Computed values

Formula; Space group; System; Theory; Remark; Result
BaAg2; P6/mmm; -; HSE06 hybrid DFT; -; density of states within about 0.4 eV of the Fermi level 0.349 states/eV per atom
rutile MoO2; P42/mnm, tetragonal; -; r2SCAN+U; -; calculated band gap 0.00 eV
orthorhombic Co1 La2 Mn1 Si6; Amm2, orthorhombic; under biaxial strain of -2.25% in the (001) plane, other dimensions fixed; MACE-MPA-0 (machine-learned potential); -; "energy relative to the unstrained cell 13.82 meV/atom; mean in-plane stress, positive in tension -5.973 GPa"
scheelite SrWO4; I41/a; -; r2SCAN meta-GGA; -; "thermal pressure at 300 K (a) 2.4 MPa/K; thermal pressure at 300 K (b) 2.4 MPa/K; thermal pressure at 300 K (c) 2.7 MPa/K"
orthorhombic Ge1 Hf1 Ni1; Pnma, orthorhombic; -; vdW-DF-cx; doubtful: it includes the strain energy of another functional's geometry; formation energy -0.76 eV per atom
Ge2ON2; Imm2; at 300 K; r2SCAN meta-GGA; -; "lattice thermal conductivity 60 W/(m K); isotopically pure lattice thermal conductivity 65 W/(m K); lattice thermal conductivity in 100 nm grains 26 W/(m K); lattice thermal diffusivity 30 mm²/s; isochoric heat capacity 2.01 MJ/(m³ K); heat capacity weighted anharmonic linewidth percent of frequency 0.70"
triclinic Cl4 Ga1 Te3; P1, triclinic; start: HSE06; derived from G₀W₀@HSE06; -; widening of HSE06's gap by G0W0 0.99 eV
CaHg2Cl6; P-1; -; r2SCAN+rVV10; -; "electron mass (at 29° from [1−10]) 0.45 m_e; electron mass (at 18° from c) 0.70 m_e; electron mass (at 24° from [110]) 0.78 m_e"